With r²SCAN, we obtain for Sr$_{2}$Ag$_{3}$Sn (Pmc2$_{1}$) a formation energy of -0.40 eV per atom.

Calculations on Li$_{3}$La$_{6}$ZnIn$_{3}$Se$_{16}$ (R3c) with r2SCANh yield a formation energy of -1.72 eV per atom.

Calculations on HZnOF (Pnma) with TPSS (remark: doubtful: it includes the strain energy of another functional's geometry) yield a formation energy of -1.57 eV per atom.

With HSE, we obtain for Lu$_{2}$ZrN$_{3}$ (P$\bar{3}$m1) a formation energy of -1.89 eV per atom.